DFT results

[HSE06] Sr3Ir2O9 (space group R-3c): total magnetic moment per formula unit = 0.00 μB
[r2SCAN] CaZrSe3 (space group P6/mmm): total magnetic moment per formula unit = 0.00 μB
[r2SCAN+rVV10] PbBe2(PO4)2 (space group P21/c): total magnetic moment per formula unit = 0.00 μB
[r2SCAN] EuSnP (space group P4/nmm): total magnetic moment per formula unit = 6.71 μB